DFT results

Formula & Symmetry & Theory & Volume of the unit cell [Å³] & Number of formula units Z \\
\hline
SrRbBr$_{3}$ & Pnma, #62 & r2SCAN+rVV10 & 749.4 & 4 \\